At the DFT (r2SCAN) level, alpha-Zr shows a Tc (μ* = 0.10) of 2.2 K and a Tc (μ* = 0.16) of 0.80 K.
According to DFT (PBEsol), orthorhombic Ca₂Ni₇P₄ in Pmn2₁, no. 31 has a Tc (μ* = 0.10) of 0.16 K and a Tc (μ* = 0.16) of 0.00 K.